First-principles data

r²SCAN+U+rVV10 gives BaPb2MnBr8 [#10] a spacing between the uppermost valence band and the next one of like spin of 0.16 eV.

r²SCAN+U predicts that KNiCl3 [#185] has a spacing between the uppermost valence band and the next one of like spin of 0.00 eV.

r²SCAN+rVV10 gives Rb3CePu2S6 [#12] a spacing between the uppermost valence band and the next one of like spin of 0.48 eV and an energy distance to the opposite-spin VBM of 2.17 eV.

r²SCAN+U predicts that Mn3Ti5O16 [#8] has a spacing between the uppermost valence band and the next one of like spin of 0.06 eV.

r²SCAN+U gives Na2NiOsO6 [#14] a spacing between the uppermost valence band and the next one of like spin of 0.00 eV.

r²SCAN+U+rVV10 gives FeI2Br [#44] a spacing between the uppermost valence band and the next one of like spin of 0.30 eV.

r²SCAN predicts that Ga3Am(BO3)4 [#5] has a spacing between the uppermost valence band and the next one of like spin of 0.10 eV and an energy distance to the opposite-spin VBM of 1.59 eV.

r²SCAN+rVV10 gives NaLi2PuBr6 [#146] a spacing between the uppermost valence band and the next one of like spin of 0.21 eV and an energy distance to the opposite-spin VBM of 1.67 eV.